At the DFT (r2SCAN) level, Mg3Pt2Si4 in C2/m shows an average volume per atom of 16.8 A^3/atom.
According to hybrid DFT (HSE06), Sr replacing La next to Sr replacing La in A-type lanthanum sesquioxide (remark: shallow levels aren't counted) has a lower limit of the stable charge-state range of -2 e.
At the r2SCAN+rVV10 level, La2Y2CBi2 in I4/mmm shows a μ0M of 0.066 T and a spin polarization of the density of states at the Fermi level of 25 %.
According to hybrid DFT (HSE06), KPu2Cl6 in P-31m has a calculated min. direct gap of 0.26 eV.
According to r2SCAN+rVV10, K3ReCl7 in Cm has a formation energy from the elements of -1.67 eV per atom.
According to DFT-PBEsol, MnPd4Ni4 in I4/mmm has an average volume per atom of 12.6 A^3/atom.
According to DFT (r2SCAN), SrPtGe3 in I4mm has a shear modulus μ of 38.8 GPa, an E-modulus of 102 GPa, a Poisson coefficient of 0.31, a calculated density of 8.07 g cm⁻³, a K of 89.1 GPa and an elastic anisotropy index Aᵁ of 0.04.
At the r2SCAN+rVV10 level, TlAg3TiSe4 in P-43m shows a ΔE_hull of 48 meV per atom, an atomization energy per atom of 3.60 eV per atom, a calculated density of 5.85 g cm⁻³ and a formation energy with SOC of -0.517 eV per atom.